lanthanum oxide (0001) (P-3m1)/magnesium tungstate (010) (P2/c) by r2SCAN+rVV10 with HSE06 band edges -> VBO (La2O3 − MgWO4) 1.73 eV, CBO (La2O3 − MgWO4) 2.19 eV
beryllium sulfide (110) (F-43m)/ScAlN2(110) (Pmc21) [wurtzite (10-10)] by r2SCAN+rVV10 with HSE06 band edges -> VBO (BeS − ScAlN2) 0.32 eV, CBO (BeS − ScAlN2) 0.19 eV
potassium tantalate (110) (Pm-3m)/antimony selenide (100) (Pnma) by r2SCAN+rVV10 with HSE06 band edges -> VBO (KTaO3 − Sb2Se3) -1.67 eV, CBO (KTaO3 − Sb2Se3) 0.418 eV
P-4m2 CdZnTe2(100) [zincblende (110)] on I-42d CuGaSe2(110) by r2SCAN+rVV10 with HSE06 band edges -> VBO (CdZnTe2 − CuGaSe2) -0.0905 eV, CBO (CdZnTe2 − CuGaSe2) 0.0749 eV
Ia-3 Tm2O3(110) on P-43m Cu3TaTe4(110) by r2SCAN+rVV10 with HSE06 band edges (remark: 4f levels left out) -> VBO (Tm2O3 − Cu3TaTe4) -2.21 eV, CBO (Tm2O3 − Cu3TaTe4) 1.80 eV
Fm-3m RbI(100) on I4/mmm Ca4Bi2O(001) by r2SCAN+rVV10 with HSE06 band edges -> VBO (RbI − Ca4Bi2O) -3.03 eV, CBO (RbI − Ca4Bi2O) 0.66 eV
palladium tetrafluoride (100) (Fdd2)/tin tungstate (010) (Pnna) by r2SCAN+rVV10 with HSE06 band edges -> VBO (PdF4 − SnWO4) -1.17 eV, CBO (PdF4 − SnWO4) 0.01 eV
CdZnTe2(001) (P-4m2) [zincblende (100)]/silver indium telluride (001) (I-42d), coincidence cell 4 by r2SCAN+rVV10 (remark: not checked against measurements) -> VBO (CdZnTe2 − AgInTe2) -0.30 eV, CBO (CdZnTe2 − AgInTe2) 0.43 eV
P4/nmm BiOF(001) on Pm-3m SrTiO3(100) by r2SCAN+rVV10 with HSE06 band edges -> VBO (BiOF − SrTiO3) -0.584 eV, CBO (BiOF − SrTiO3) 0.283 eV
potassium bismuthide (0001) (P63/mmc)/gallium nitride (10-10) (P63mc) by r2SCAN+rVV10 with HSE06 band edges -> VBO (K3Bi − GaN) 1.28 eV, CBO (K3Bi − GaN) -1.75 eV
silver gallium telluride (103) (I-42d)/copper indium telluride (103) (I-42d), coincidence cell 2 by r2SCAN+rVV10 with HSE06 band edges (remark: not checked against measurements) -> VBO (AgGaTe2 − CuInTe2) -0.15 eV, CBO (AgGaTe2 − CuInTe2) 0.08 eV
silver indium telluride (001) (I-42d)/copper gallium diselenide (110) (I-42d) by r2SCAN+rVV10 with HSE06 band edges -> VBO (AgInTe2 − CuGaSe2) 0.262 eV, CBO (AgInTe2 − CuGaSe2) -0.305 eV